Simulation summary

Q: What does r²SCAN give for MgNiZr (space group Cmcm, no. 63)?
A: The mean Bader effective charge Q_B of Mg is 0.55 e, the mean Bader effective charge Q_B of Zr is 1.24 e and the mean Bader effective charge Q_B of Ni is -1.78 e.

Q: What does r²SCAN give for Ta4FePt (space group P4/mcc)?
A: The mean Bader effective charge Q_B of Ta is 0.75 e, the mean Bader effective charge Q_B of Fe is -1.32 e and the mean Bader effective charge Q_B of Pt is -1.68 e.

Task: estimate the r²SCAN result for Nb10O19SiSr (space group P6_3, no. 173).
Answer: m_h (∥ ab) 8.1 mₑ and hole effective mass along [001] 8.1 mₑ

Q: What does r²SCAN give for Ni2PtSi3 (space group P4/mmm, no. 123)?
A: The wavenumber of the lowest-lying optical phonon at the Brillouin zone centre (negative if imaginary) is 20.31 cm-1.

Task: estimate the HSE06 with spin–orbit coupling result for conduction electrons in CaO6SbV (space group P-31c, no. 163).
Answer: Seebeck coefficient (1e+18 cm⁻³ doping, 900 K) -717 uV/K, Seebeck coefficient (1e+19 cm⁻³ doping, 900 K) -518 uV/K, Seebeck coefficient (1e+20 cm⁻³ doping, 900 K) -321 uV/K and Seebeck coefficient (1e+21 cm⁻³ doping, 900 K) -136 uV/K

Q: What does r²SCAN give for Ba2BiO6Ru (space group P6_3/mmc, no. 194)?
A: The computed VBM–CBM gap is 0.25 eV.

Q: What does r²SCAN give for Sr3Sn5 (space group Cmcm)?
A: The mass density is 5.59 g/cm^3, the energy above the lowest-energy combination of other phases is 22 meV per atom, the energy of cohesion is 3.34 eV per atom and the DOS at the Fermi level is 0.41 per eV per atom.

Q: What does PBEsol+DMFT at 600 K with a fixed double counting, paramagnetic give for Ga8Mn2Pd (space group P4/mmm, no. 123) (double counting: fixed, bands: pbesol, kelvin: 600)?
A: The paramagnetic DMFT band gap is 0.0 eV, the effective mass enhancement from dynamical mean-field theory is 1.52, the Sommerfeld constant per formula unit calculated within DMFT is 23.4 mJ/(mol K²), the maximum persistent local moment μ_loc (one Cartesian component, paramagnetic DMFT) is 0.71 Bohr magnetons and the max. local √⟨m_z²⟩ (DMFT) is 2.10 Bohr magnetons.

Task: estimate the r2SCAN and r2SCAN+rVV10 result for PtOF2 (space group Pca21).
Answer: highest LO frequency of the IR-active modes 717 cm-1

Q: What does r²SCAN give for Sr3SiO5 (space group I4/mcm)?
A: The computed VBM–CBM gap is 4.65 eV.

Q: What does r²SCAN give for Ga10Sc11 (space group I4/mmm, no. 139)?
A: The ⟨ε_2^inter⟩ (λ = 800–2500 nm) is 43.1, the mean absorption cross section per unit volume of a small sphere in water at wavelengths from 700 to 1350 nm is 4.6 μm² per μm³ and the mean absorption cross section per unit volume of a small sphere in water at wavelengths from 400 to 700 nm is 22.0 μm² per μm³.

Task: estimate the r²SCAN result for YNbO4 (space group I41/amd).
Answer: Y c-axis RMS displacement at 298 K 0.074 angstrom, root mean square atomic displacement (Y, ⊥ c, 298 K) 0.075 angstrom, Nb c-axis RMS displacement at 298 K 0.063 angstrom, root mean square atomic displacement (Nb, ⊥ c, 298 K) 0.074 angstrom, O c-axis RMS displacement at 298 K 0.102 angstrom and root mean square atomic displacement (O, ⊥ c, 298 K) 0.109 angstrom

Q: What does HSE06 give for Cl6Fe2Tl (space group C2, no. 5)?
A: The computed VBM–CBM gap is 1.80 eV.

Q: What does r²SCAN give for Rh2TaV (space group P4/mmm, no. 123)?
A: The mean-field critical temperature is 420 K, the paramagnetic Curie–Weiss temperature is -457 K and the magnon energy bandwidth is 142 meV.

Q: What does HSE06 give for H2Pa2S2Se (space group R-3m, no. 166)?
A: The computed minimum direct energy gap is 1.15 eV.

Task: estimate the r2SCAN+rVV10 result for AgAs15 (space group P-1).
Answer: cell volume per atom 24.2 Å^3/atom

Q: What does LDA give for AsBi3Pb2Zn2 (space group C2, no. 5)?
A: The wavenumber of the lowest-lying optical phonon at the Brillouin zone centre (negative if imaginary) is 29.10 cm-1.

Q: What does HSE06 give for α-Hg2O7Te2?
A: The computed VBM–CBM gap is 3.07 eV.

Task: estimate the r²SCAN result for AlCr4CuS8 (space group F-43m, no. 216) (temperature: 300 K).
Answer: median mean free path (MFP) of heat-conducting phonons 230 nm, median group velocity of heat-carrying phonons 3.3 km s⁻¹ and median lifetime of heat-carrying phonons 53 ps

Task: estimate the r²SCAN result for ZrTiTa12W2 (space group Fm-3).
Answer: mass density 15.20 g/cm^3, average nearest-neighbor distance 2.695 angstrom, lattice constant a 10.54 angstrom, average distance from Ti to its 12 nearest neighbors 2.885 angstrom and average distance from Zr to its 12 nearest neighbors 3.019 angstrom

Task: estimate the HSE06 result for Ce3Cl4O4Pu (space group P4mm, no. 99).
Answer: magnitude of the largest Pu magnetic moment within atomic spheres 4.41 Bohr magnetons and magnitude of the largest Ce magnetic moment within atomic spheres 0.94 Bohr magnetons

Q: What does HSE06 with spin–orbit coupling give for the InxAl1−xAs (x = 0.25)/In0.8125Al0.1875As0.75P0.25 interface, (001) orientation, at the in-plane lattice constant of InP?
A: The conduction band lineup (In0.8125Al0.1875As0.75P0.25 measured from In0.25Al0.75As) is -0.609 eV, the valence band lineup (In0.25Al0.75As measured from In0.8125Al0.1875As0.75P0.25) is -0.158 eV, the computed bandgap of In0.25Al0.75As is 1.753 eV and the computed bandgap of In0.8125Al0.1875As0.75P0.25 is 0.986 eV.

Task: estimate the Stillinger-Weber (force field) result for Cd2SeS (space group P3m1) (2 + 2 superlattice).
Answer: cell volume per atom 26.2 Å^3/atom

Task: estimate the r2SCAN with HSE06 band edges result for a potassium atom occupying a barium lattice site (K_Ba) in CBTS (space group P3_121, no. 152) (under the most favorable growth conditions for the defect).
Answer: energy of defect formation with the Fermi level at the gap centre 0.15 eV